DFT results

Crystal  Symmetry  Functional  Remark  Result
In2AlSb3  P3m1  DFT (PBEsol)  -  unit cell volume 196.7 Å³; number of atoms in the cell 6
orthorhombic MgMn₃SeTe₃  Amm2, no. 38  HSE06 hybrid DFT  not the ground state  volume of the unit cell (16 atoms) 501.9 Å³; volume per atom 31.37 Å³
rhombohedral Ba₃W₂O₉  R-3c, no. 167  r2SCAN meta-GGA  -  conventional cell volume (hexagonal axes) 1251 Å³; number of formula units Z 6; volume per atom 14.89 Å³
rhombohedral SrSnF₆  R-3m, no. 166  DFT (PBEsol)  -  cell volume (hexagonal axes, 24 atoms) 330.1 Å³